Simulation summary

DFT (r2SCAN) run on CoPdZn6 (P4/mmm, tetragonal) finished: energy above hull = 46 meV/atom, cohesive energy = 2.39 eV/atom, states at Fermi level = 0.30 per eV per atom, unenhanced Sommerfeld coefficient = 5.60 mJ/(mol K²), density = 8.67 g/cm³
r2SCAN+rVV10 run on FrTe8V5 (C2/m, monoclinic) finished: energy above hull = 0.0 meV/atom, states at Fermi level = 0.43 per eV per atom, unenhanced Sommerfeld coefficient = 14.1 mJ/(mol K²), density = 6.52 g/cm³, formation energy with spin-orbit coupling = -0.653 eV/atom
DFT (LDA) run on γ-copper(I) iodide (CuI), at 1 GPa finished: mean linear thermal expansion coefficient at 300 K = 9.914 10⁻⁶/K, mean Grüneisen parameter at 300 K = 1.134, heat capacity at constant pressure at 300 K = 48.78 J/(mol K), entropy at 298.15 K = 85.16 J/(mol K) [experiment: CuI (F-43m) at ambient pressure: linear thermal expansion coefficient 19.2 10⁻⁶/K, standard entropy 96.7 J/(mol K) (298 K); CuI (zincblende, F-43m) at ambient pressure: heat capacity 54 J/(mol K)]
r2SCAN+rVV10 run on Bi4S3Te3 (R3m, rhombohedral) finished: isochoric heat capacity (50 K) = 125 J/(mol K), isochoric heat capacity (100 K) = 197 J/(mol K), isochoric heat capacity (200 K) = 234 J/(mol K), isochoric heat capacity (298 K) = 242 J/(mol K), isochoric heat capacity (600 K) = 248 J/(mol K), isochoric heat capacity (1000 K) = 249 J/(mol K)